Within DFT-r2SCAN, Ti3Nb2V2N7 in R3m, rhombohedral (ε_biax = +2.25% in the (0001) plane, all other strains zero) is found to have a density of states within about 0.4 eV of the Fermi level of 0.619 states/eV per atom and a mean in-plane stress, positive in tension of 13.72 GPa. Within TM, TaNbCo4 in F-43m, cubic (1/1 superlattice) is found to have a density of states within about 0.4 eV of the Fermi level of 1.451 states/eV per atom.